r2SCAN+U predicts that rhombohedral F6 Hg1 Mn1 (space group R-3) has a minimum Mn–F interatomic distance of 1.81 Å and a minimum Hg–F interatomic distance of 2.30 Å.

DFT (r2SCAN) predicts that rhombohedral Ir1 O3 Sr1 (space group R-3c) has a minimum Ir–O interatomic distance of 2.02 Å and a minimum Sr–O interatomic distance of 2.42 Å.

r2SCAN+U gives orthorhombic Cu1 O6 Pt2 Rh1 (space group Cmmm) a minimum Rh–O interatomic distance of 1.93 Å, a minimum Pt–O interatomic distance of 2.00 Å and a minimum Cu–O interatomic distance of 2.13 Å.

DFT (r2SCAN) gives Au4In2Sn (space group R-3m) a minimum Au–In interatomic distance of 2.79 Å and a minimum Au–Sn interatomic distance of 2.84 Å.